## ordered PtTe<sub>0.5</sub>S<sub>1.5</sub> (space group P-3m1)
r²SCAN+D3(BJ) results
heat of formation: -0.5 eV/atom

## Y<sub>4</sub>ScTe<sub>5</sub> (space group I4/mmm)
r²SCAN+rVV10 results
heat of formation: -1.5 eV/atom

## ordered Cd<sub>0.5</sub>Hg<sub>0.5</sub>InF<sub>5</sub> (space group P-1)
SG4 results
remark: doubtful: it includes the strain energy of another functional's geometry
heat of formation: -2.1 eV/atom

## MnCo<sub>5</sub>Al<sub>6</sub> (space group Cmmm)
PBEsol results
heat of formation: -0.5 eV/atom

## CsVO(SO<sub>4</sub>)<sub>2</sub> (space group P2<sub>1</sub>/c)
r2SCAN results
heat of formation: -1.9 eV/atom

## Ti<sub>3</sub>V<sub>3</sub>Ir<sub>2</sub> (space group R32)
r2SCAN results
heat of formation: -0.6 eV/atom

## FeVO<sub>4</sub>-I
r²SCAN+U results
heat of formation: -2.1 eV/atom
measured: formation enthalpy = -277.72 kcal/mol (298 K)

## CaNi<sub>2</sub>AsP (space group I4mm)
r2SCAN results
heat of formation: -0.8 eV/atom

## SrB4O7 (space group Pmn21)
optB88-vdW results
heat of formation: -2.8 eV/atom
measured: formation enthalpy = -3332.6 kJ/mol, or -2.8783 eV/atom (orthorhombic, 298 K)

## V2Mo (space group P-3m1)
r2SCAN results
heat of formation: -0.1 eV/atom

## pyrochlore Y<sub>2</sub>Ti<sub>2</sub>O<sub>7</sub>
r²SCAN+D4 results
heat of formation: -3.7 eV/atom
measured: formation enthalpy = -3874 kJ/mol (298 K)

## V3Mo3Si2 (space group R32)
r2SCAN results
heat of formation: -0.5 eV/atom